At the r2SCAN+rVV10 level, P-3m1 CaMg2N2(0001) on R-3m CdCN2(01-12), fit 2 shows a work per unit area to separate the interface into two free surfaces of 0.866 J/m2, a shortest film–substrate distance of 2.14 angstrom and an interfacial dipole energy of -1.06 eV. At the r2SCAN+U level, monoclinic Ga₄MnO₈ (space group C2/m) shows a mean Mn on-site force constant of 451 N/m, a mean Ga on-site force constant of 328 N/m and a mean O on-site force constant of 263 N/m.